Calculated properties

compound; symmetry; case; method; remark; charge-state +1 formation energy (E_F at the VB maximum) [eV]; charge-state 0 formation energy (E_F at the VB maximum) [eV]; charge-state -1 formation energy (E_F at the VB maximum) [eV]
Ba4B2ON4; Cmce; N on O's site, in the growth that favours it most; r2SCAN with HSE06 band edges; further charges may be stable; 0.59; 1.31; 3.10